When ZrAgIn [F-43m] is calculated with r²SCAN, the volume of the unit cell (Z = 4) is 271.0 Å³. When Cd4HgZnTe6 [P3m1] is calculated with LDA, the volume of the unit cell is 388.9 Å³, the number of atoms in the cell is 12 and the volume per atom is 32.41 Å³. When intermetallic Hf₃Zn₂Al₄ [C2/m, monoclinic] is calculated with r²SCAN, the volume of the unit cell is 306.9 Å³ and the number of formula units Z is 2. When intermetallic Ir₂AuZn₃ [P4/mmm, tetragonal] is calculated with rSCAN, the volume of the unit cell is 85.02 Å³ and the number of atoms in the cell is 6. We ran HSE06 on the titanium tin oxide TiSnO₄ [Cmmm, orthorhombic] and found that its volume of the unit cell (Z = 2) is 133.9 Å³. When the potassium terbium selenide KTbSe₄ [P4/nbm, tetragonal] is calculated with r²SCAN+rVV10, the volume of the unit cell is 317.8 Å³ and the number of atoms in the cell is 12. When the lanthanum palladium oxide La₄PdO₇ [C2/m, monoclinic] is calculated with MACE-MPA-0+D3(BJ) (machine-learned potential), the volume of the unit cell is 370.8 Å³, the number of formula units Z is 2 and the volume per atom is 15.45 Å³. We ran r²SCAN on Ba₂CaSnSeS₃ [Pm, monoclinic] and found that its volume of the unit cell (Z = 1) is 234.1 Å³. When InAgSeTe [R3̄m, rhombohedral] is calculated with r²SCAN, the volume of the unit cell (hexagonal axes, 24 atoms) is 649.2 Å³ and the volume per atom is 27.05 Å³. When the rubidium silver scandium selenide RbAgSc₂Se₄ [Cmcm, orthorhombic] is calculated with r²SCAN+rVV10, the volume of the unit cell (32 atoms) is 790.4 Å³ and the volume per atom is 24.70 Å³. We ran PBEsol on intermetallic LuHf₃Pd₄ [Cm, monoclinic] and found that its volume of the unit cell (16 atoms) is 296.9 Å³. When the barium iron tin oxide Ba₂FeSnO₆ [I4mm, tetragonal] is calculated with r²SCAN, the volume of the unit cell (40 atoms) is 534.8 Å³ and the volume per atom is 13.37 Å³. When the vanadium chromium silicide V₂Cr₄Si₅ [Ibam, orthorhombic] is calculated with r²SCAN, the volume of the unit cell (Z = 4) is 536.4 Å³. When the indium niobium fluoride InNbF₆ [Fm3̄m, cubic] is calculated with PET-MAD-S 1.6 (machine-learned potential), the volume of the unit cell is 830.2 Å³ and the number of formula units Z is 4. When intermetallic NbTa₄Mo [C2/m, monoclinic] is calculated with PBEsol, the volume of the unit cell (12 atoms) is 206.6 Å³ and the volume per atom is 17.21 Å³. We ran r²SCAN+U+rVV10 on Tl₂VBr₂Cl₄ [Immm, orthorhombic] and found that its volume of the unit cell is 476.3 Å³ and its number of atoms in the cell is 18.